DFT results

- CoVSi (P-62m): r2SCAN total magnetic moment 1.17 μB per formula unit
- IrK2CsO2 (Pnnm): r2SCAN+rVV10 total magnetic moment 0.00 μB per formula unit
- Zn4As2Se (P2/m): r2SCAN+rVV10 total magnetic moment 0.00 μB per formula unit
- Sr4As2O (I4/mmm): HSE06 total magnetic moment 0.00 μB per formula unit
- Mo4Cu2Sr3O16 (P-1): HSE06 total magnetic moment 0.00 μB per formula unit
- TiCuLi3Se4 (P-42m): r2SCAN+rVV10 total magnetic moment 0.00 μB per formula unit
- PdNiTe (P4/nmm): r2SCAN total magnetic moment 0.00 μB per formula unit
- CuScAs2 (P4/nmm): r2SCAN+rVV10 total magnetic moment 0.00 μB per formula unit
- dicobalt arsenide (Co2As) (P4/nmm): WC (remark: other calculations of this phase find no net moment) total magnetic moment 0.76 μB per formula unit
- Co2PrB2 (I4/mmm): r2SCAN (remark: 4f moments left out) total magnetic moment 0.00 μB per formula unit
- V2HfAl2Fe2MgO12 (P1): r2SCAN+U total magnetic moment 6.0 μB per formula unit
- MoV2S4Se2 (P-6m2): TASK (remark: another spin order may be lower) total magnetic moment 2.02 μB per formula unit